crystal, symmetry, system, functional, remark, result
Rb2CdSe2O6, #166, substitutional F impurity at the O site, r²SCAN with HSE06 band edges, -, "zero-phonon transition energy for electron capture by the q = +1 defect 2.94 eV; reorganisation energy λ for electron capture by a centre of charge +1 1.94 eV; mean phonon energy ħω for electron capture at q = +1 54 meV; HR factor S, lower limit (e⁻ capture, charge state +1) 35.7; classical NMP barrier (e⁻ capture, initial charge state +1) 0.13 eV; emission peak energy for radiative electron capture in charge state +1 1.00 eV"
Cr2Ir3B5, Imm2, -, DFT-r2SCAN, -, Cr 3d contribution to N(EF) in states per eV per Cr atom 0.68; Ir 5d contribution to N(EF) in states per eV per Ir atom 0.38; B 2p contribution to N(EF) in states per eV per B atom 0.085
NH4BeCl3, #1, -, DFT-HSE06, -, theoretical minimum direct band gap 6.71 eV; theoretical Eg^SOC 6.66 eV
SmLi3S3, #148, -, DFT-r2SCAN, 4f levels left out, E above hull 13 meV per atom; crystallographic density Dx 3.16 g/cm³
NiSc2As, #38, -2% biaxial strain parallel to (001), DFT-PBEsol, -, atomic volume 16.7 Å^3/atom
BiSn2SbTe5, #160, -, DFT (LDA), -, softest optical mode frequency at q = 0 (negative if unstable) 26.88 1/cm
Fe2O5As, #12, -, r²SCAN+U, -, largest site-resolved magnetic moment 3.95 μ_B; magnetic polarization J 0.00 T; energetic preference for ferromagnetism over the lowest-lying alternative ordering -50 meV per magnetic atom
LiMnPO4, Cmcm, at 600 K, r²SCAN+U, -, κ_lat 3.1 W/mK; κL (isotopically pure) 3.1 W/mK; κL at 100 nm grain size 2.8 W/mK; phonon thermal diffusivity 0.90 mm²/s; CV per unit volume 3.50 MJ/(m³ K); heat-capacity-weighted mean anharmonic linewidth relative to frequency (%) 7.4
PdIrZr2, #11, -, DFT-r2SCAN, -, electric field gradient Vzz at Pd 6.28 ×10²¹ V/m²; (Vxx − Vyy)/Vzz at the Pd site 0.25; unsigned quadrupole coupling constant (QCC) of Pd 100 MHz; frequency of the uppermost Pd NQR line 29.7 MHz
UCsP3O11, #14, -, DFT-r2SCAN, -, NN P–O separation 1.47 angstrom; NN U–O separation 1.77 angstrom; NN Cs–O separation 3.08 angstrom
NpCaNa2Br8, #10, -, r²SCAN+U, -, average QTAIM atomic volume of Na 10.0 Å3; average QTAIM atomic volume of Ca 14.2 Å3; average QTAIM atomic volume of Np 19.7 Å3; average QTAIM atomic volume of Br 42.8 Å3
RhSc3O6, #148, -, DFT-r2SCAN, -, formation enthalpy -3.12 eV/atom
Sn5SiC4, #160, external pressure of 4 GPa, MS-PBEl, -, theoretical band gap 0.00 eV
CoGaAl, Pnma, -, DFT-r2SCAN, -, ħω_ph at 50% of cumulative ρ(77 K) 19 meV
Ga3CuAs2Te2, #115, -, DFT-HSE06, -, "phonon thermal conductivity along a at room temperature from the BTE with HSE06 force constants 13.80 W/mK; lattice contribution to the thermal conductivity along b at room temperature (Boltzmann transport, HSE06 hybrid functional) 13.80 W/mK; κL,c (300 K, BTE, HSE06) 7.44 W/mK; κ-weighted median phonon MFP (HSE06, BTE, 300 K) 90.2 nm; isotopically pure mean κL at room temperature (HSE06, BTE) 11.97 W/mK; τ_4ph⁻¹/τ_tot⁻¹ for heat-carrying phonons at room temperature (HSE06, Boltzmann equation) 12.7 %"
UY3K4Se8, #166, -, r²SCAN+rVV10, -, E above hull 6 meV per atom; atomisation energy per atom 4.72 eV/atom; crystallographic density Dx 4.63 g/cm³; energy of formation including the spin-orbit interaction -1.938 eV/atom
Al4Pt3Sr2Ge, #115, -, DFT-r2SCAN, -, occupation n_5d per Pt atom 9.2; band center ε_5d − EF of occupied Pt states -3.69 eV; occupation n_3p per Al atom 2.2; band center ε_3p − EF of occupied Al states -3.36 eV; occupation n_4s per Ge atom 1.4; band center ε_4s − EF of occupied Ge states -8.67 eV
YBa4SbO8, #65, -, DFT-HSE06, -, theoretical band gap 4.70 eV
GaInAu2O4 (10-10), #164, -, DFT-r2SCAN, -, surface energy γ 0.67 J m-2
wurtzite-stannite Cu2CdGeS4, Pmn21, -, DFT-r2SCAN, -, formation enthalpy -0.52 eV/atom
alpha2-GaTi3, -, -, r²SCAN+rVV10, -, shear modulus 61 GPa; modulus of elasticity in tension 157 GPa
Pd2Ni2Ti2HfAs4, #6, -, DFT-r2SCAN, -, mean net atomic charge of Hf from Bader analysis 1.70 e; mean net atomic charge of Ti from Bader analysis 1.47 e; mean net atomic charge of Ni from Bader analysis -0.20 e; mean net atomic charge of Pd from Bader analysis -0.47 e; mean net atomic charge of As from Bader analysis -0.82 e
Pt2TaAg, #25, -, DFT-r2SCAN, -, electron-phonon coupling constant λ 0.497; electronic mean free path at room temperature 6.605 nm
WGeAs, #12, -, DFT-r2SCAN, -, K0 164 GPa
Zr3HfBN3, #221, -, DFT-r2SCAN, -, elastic constant C11 489 GPa; elastic constant C12 114 GPa; elastic constant C44 148 GPa
SnNi6Sb, #187, -, optPBE-vdW, -, mean density of states in a window of roughly ±0.4 eV centred on EF 0.852 states/eV per atom; polycrystalline shear modulus in the Voigt-Reuss-Hill approximation 57.85 GPa; VRH Young's modulus 154.6 GPa; ω_max(Γ) of the simulation cell 245.8 1/cm; alloy formation enthalpy from the P63/mmc parent compounds Ni3Sn and Ni3Sb -3.119 meV per atom; ν_VRH 0.336
RbGe2SiP3, #26, -, r²SCAN+rVV10, -, NN Si–P separation 2.28 angstrom; NN Ge–P separation 2.31 angstrom; NN Rb–P separation 3.38 angstrom
In8Ba8O19, #8, "vacancy on the Ba sublattice, 4b (0.02 0.36 0.99), allowed μi giving the lowest defect E_form", r²SCAN with HSE06 band edges, further charges may be stable, formation energy in the 0 charge state with the Fermi level at the valence band maximum 4.42 eV; formation energy in the -1 charge state with the Fermi level at the valence band maximum 5.96 eV; formation energy in the -2 charge state with the Fermi level at the valence band maximum 6.87 eV
CeTlCsCl6, #163, -, r²SCAN+rVV10 shifted to the HSE06 gap, -, theoretical excess of the optical onset over the energy gap 0.14 eV; lowest photon energy with direct absorption coefficient α_dir ≥ 10 μm⁻¹ 2.80 eV; direct-transition absorption coefficient α(589 nm) 0.00 per μm; limiting efficiency of a 0.5-micrometre-thick solar cell based on the direct absorption spectrum 6.3 %
Cd3Mg4Se5Te2, #160, -, DFT-HSE06, -, mean density of states in a window of roughly ±0.4 eV centred on EF 0.051 states/eV per atom
Y5HfN6, C2/m, -, DFT-r2SCAN, -, K0 186 GPa
gamma-gallium selenide, -, "substitutional F impurity at the Se site, lattice site 3a (0 0 0.29), growth environment most favourable for its incorporation", r²SCAN+rVV10 with HSE06 band edges, -, formation energy in the +1 charge state with the Fermi level at the valence band maximum 1.03 eV; formation energy in the 0 charge state with the Fermi level at the valence band maximum 1.77 eV; formation energy in the -1 charge state with the Fermi level at the valence band maximum 2.57 eV; formation energy in the -2 charge state with the Fermi level at the valence band maximum 4.82 eV; formation energy in the -3 charge state with the Fermi level at the valence band maximum 6.43 eV